AgCuZnSiSe4 (I-4), -1% biaxial strain in the (100) plane by HSE06 -> calculated smallest direct gap 1.423 eV, E_strain 0.994 meV/atom, direction-averaged in-plane stress σip (positive for tension) -0.705 GPa